r²SCAN run on Ru7B3 (P6_3mc) finished: ħω_p = 2.7 eV, rms Fermi velocity = 0.18 ×10⁶ m/s, logarithmic average phonon frequency ω_log = 19 meV, ħω̄_2 = 25 meV, electron-phonon coupling constant λ times mean square phonon energy = 590 meV², phonon energy at which the cumulative electron-phonon coupling λ(ω) reaches half its total = 18 meV
r²SCAN run on D8m pentamolybdenum trisilicide finished: ħω_p = 3.4 eV, rms Fermi velocity = 0.36 ×10⁶ m/s, D(EF) including both spins = 0.48 per eV per atom, electron–phonon coupling constant λ = 0.48, electron–phonon transport coupling constant λtr = 0.47, energy below which phonons contribute 50% of the transport coupling constant λtr = 21 meV
r²SCAN run on ThIrSi3 (I4mm) finished: ħω_p = 3.8 eV, rms Fermi velocity = 0.52 ×10⁶ m/s, D(EF) including both spins = 0.35 per eV per atom, electron–phonon coupling constant λ = 0.53, electron–phonon transport coupling constant λtr = 0.52, energy below which phonons contribute 50% of the transport coupling constant λtr = 17 meV
GGA-PBEsol run on Ti5P3 (Pnma) finished: ħω_p = 1.8 eV, rms Fermi velocity = 0.17 ×10⁶ m/s, D(EF) including both spins = 0.61 per eV per atom, electron–phonon coupling constant λ = 0.56, electron–phonon transport coupling constant λtr = 0.55, energy below which phonons contribute 50% of the transport coupling constant λtr = 21 meV